Simulation summary

GeSe₂ [P6₂22]
functional: r2SCAN+rVV10
cell volume (Z = 3): 307.0 Å³

CsYbO2 [R-3m]
functional: r2SCAN meta-GGA
volume of the unit cell (hexagonal axes): 211.9 Å³
number of formula units Z: 3

Al₂Ge₂O₇ [P2₁/c]
functional: r2SCAN meta-GGA
unit cell volume (Z = 2): 249.9 Å³
volume per atom: 11.36 Å³

CaLaIr₄As₄ [P4/mmm]
functional: r2SCAN meta-GGA
volume of the unit cell: 193.5 Å³
number of formula units Z: 1

NaCl-type BaSe
functional: LAK
volume of the unit cell (8 atoms): 305.7 Å³

LuFeSi [Pnma]
functional: DFT (PBEsol)
unit cell volume: 183.0 Å³
number of formula units Z: 4

seligmannite (PbCuAsS₃)
functional: AM05
cell volume V (Z = 4): 539.3 Å³

PbSiGe₂ [P4̄m2]
functional: MACE-MPA-0 (machine-learned potential)
unit-cell volume (Z = 1): 104.9 Å³
volume per atom: 26.21 Å³

CrTi₂O₅ [Cmmm]
functional: r2SCAN+U
conventional cell volume: 407.0 Å³
number of formula units Z: 4

Mg₁₇In₁₂ [I4̄3m]
functional: r2SCAN meta-GGA
volume of the conventional unit cell: 1343 Å³
number of atoms in the cell: 58

RuCoPtSi₆ [P3m1]
functional: PET-OMat-S (machine-learned potential)
volume of the unit cell (Z = 1): 132.9 Å³

CuZnSe2 [R3m]
functional: DFT (PBEsol)
unit cell volume (hexagonal axes, Z = 3): 252.5 Å³

IrNi3Ge2Si2 [Pm]
functional: PET-OMat-S (machine-learned potential)
unit cell volume: 108.6 Å³
number of atoms in the cell: 8
volume per atom: 13.58 Å³

BaSr₃Zr₄O₁₂ [P4̄2m]
functional: r2SCAN meta-GGA
conventional cell volume: 284.0 Å³
number of formula units Z: 1

Cu2ClBr [Amm2]
functional: DFT (PBE)
cell volume V: 147.2 Å³
number of formula units Z: 2
volume per atom: 18.39 Å³

VTiSi [P4/nmm]
functional: WC
unit cell volume: 84.27 Å³
number of atoms in the cell: 6

KTl₂AlF₆ [Fm3̄m]
functional: DFT (PBE)
unit-cell volume (Z = 4): 690.0 Å³

4H-SiC
functional: DFT-LDA
unit-cell volume: 81.72 Å³
number of atoms in the cell: 8

CuAuSn₈ [C222]
functional: r2SCAN meta-GGA
unit cell volume: 494.6 Å³
number of atoms in the cell: 20

Ti₃Sn [Pm3̄m]
functional: MACE-MPA-0 (machine-learned potential)
unit cell volume: 72.00 Å³
number of formula units Z: 1

Ta2Nb3V [R-3m]
functional: r2SCAN meta-GGA
cell volume (hexagonal axes): 316.8 Å³
number of formula units Z: 3
volume per atom: 17.60 Å³

anatase IrO₂
functional: r2SCAN+D3(BJ)
unit cell volume (Z = 4): 143.7 Å³
volume per atom: 11.97 Å³

Ga₃AlAs₄ [Pmm2]
functional: r2SCAN meta-GGA
unit cell volume: 182.3 Å³
number of formula units Z: 1
volume per atom: 22.79 Å³

KNaPo [P4/nmm]
functional: r2SCAN meta-GGA
volume of the conventional unit cell (Z = 2): 224.1 Å³